Calculated properties

- HfY<sub>2</sub>Zn<sub>3</sub> (#12): DFT-PBEsol cell volume V 241.7 Å³, number of atoms in the cell 12
- Al<sub>12</sub>La<sub>3</sub>O<sub>48</sub>SbSc<sub>7</sub>Y<sub>9</sub> (#146): DFT-r2SCAN cell volume V (hexagonal axes, 240 atoms) 2911 Å³
- AlLaZn<sub>3</sub> (#107): SevenNet-l3i5 (machine-learned potential) cell volume V (10 atoms) 202.3 Å³, volume per atom 20.23 Å³
- CHfNNb (#123): PET-MAD-S 1.6 (machine-learned potential) cell volume V 45.94 Å³, number of atoms in the cell 4
- Pt<sub>5</sub>Ti<sub>4</sub>Zn (#123): SevenNet-l3i5 (machine-learned potential) cell volume V (10 atoms) 155.4 Å³
- Ba3HfSnPbO9 (P3m1): BLYP cell volume V 242.0 Å³, number of formula units Z 1
- As<sub>2</sub>HgIn (#115): r2SCAN+rVV10 cell volume V 111.0 Å³, number of formula units Z 1
- AsLaSb (#129): DFT-PBEsol cell volume V (Z = 2) 158.0 Å³
- AgAuCs<sub>2</sub> (#225): r2SCAN+rVV10 cell volume V 617.6 Å³, number of formula units Z 4, volume per atom 38.60 Å³
- KNaCd2Bi2 (P4mm): B3LYP cell volume V (6 atoms) 203.8 Å³
- NiSi<sub>4</sub>Sm<sub>2</sub> (#63): DFT-PBE cell volume V (Z = 4) 551.0 Å³
- AsBi<sub>5</sub>Se<sub>3</sub>Te<sub>3</sub> (#156): rVV10 cell volume V 387.3 Å³, number of formula units Z 1
- Ag2Mn2O3 (P43212): PBE+U cell volume V 447.7 Å³, number of atoms in the cell 28, volume per atom 15.99 Å³
- O<sub>6</sub>ReU (#19): r2SCAN+rVV10 cell volume V (Z = 4) 501.1 Å³
- MgFePd6 (I4mm): DFT-r2SCAN cell volume V 237.4 Å³, number of formula units Z 2
- MoV<sub>2</sub> (#141): PET-OMat-S (machine-learned potential) cell volume V (Z = 4) 172.0 Å³
- C<sub>4</sub>H<sub>6</sub>N<sub>4</sub>O<sub>3</sub>S<sub>2</sub> (#2): HSE06+D3(BJ) cell volume V (38 atoms) 408.1 Å³
- MgY2Au (P4/mmm): MACE-MPA-0 (machine-learned potential) cell volume V 101.4 Å³, number of formula units Z 1, volume per atom 25.36 Å³
- O<sub>20</sub>SrV<sub>8</sub> (#1): r2SCAN+U cell volume V (Z = 1) 397.6 Å³
- ZrZnCoAl (F-43m): DFT-HSE06 cell volume V (Z = 4) 234.5 Å³, volume per atom 14.65 Å³
- NaBeP (P4/nmm): DFT-r2SCAN cell volume V (Z = 2) 93.85 Å³
- Na2HfMoO6 (R3): DFT-PBE cell volume V (hexagonal axes) 369.7 Å³, number of atoms in the cell 30
- AsGeTe<sub>2</sub>Ti<sub>2</sub> (#115): DFT (LDA) cell volume V 120.1 Å³, number of atoms in the cell 6, volume per atom 20.01 Å³
- Rb2NaGaI4 (P2/m): DFT-HSE06 cell volume V 345.0 Å³, number of formula units Z 1, volume per atom 43.13 Å³
- brownmillerite-type Co<sub>2</sub>O<sub>5</sub>Sr<sub>2</sub> (#46): DFT-r2SCAN cell volume V (Z = 4) 467.6 Å³, volume per atom 12.99 Å³
- Li4IClBr2 (I-4): DFT (LDA) cell volume V 383.1 Å³, number of formula units Z 2
- NbSi<sub>2</sub>V (#47): PET-OMat-S (machine-learned potential) cell volume V (4 atoms) 58.27 Å³, volume per atom 14.57 Å³
- C<sub>8</sub>Sc<sub>3</sub>V<sub>7</sub> (#87): DFT-PBEsol cell volume V 1535 Å³, number of formula units Z 8
- Sr2FeHfO6 (Fm-3m): r2SCAN+U cell volume V (40 atoms) 504.8 Å³
- CMo<sub>3</sub>Zn<sub>2</sub> (#213): DFT-r2SCAN cell volume V (24 atoms) 316.1 Å³
- demicheleite-(Cl) (BiClS): r2SCAN+rVV10 cell volume V 316.2 Å³, number of formula units Z 4
- ordered Al<sub>0.25</sub>In<sub>0.75</sub>N (#221): DFT-PBE cell volume V 96.66 Å³, number of atoms in the cell 8